DFT results

Formula	Symmetry	Theory	Result
SrMg2SnSi	I4mm	GGA-PBEsol	conventional cell volume 247.5 Å³; number of atoms in the cell 10
SrBi2SnO6	R32	GGA-PBE	cell volume (hexagonal axes) 518.8 Å³; number of atoms in the cell 30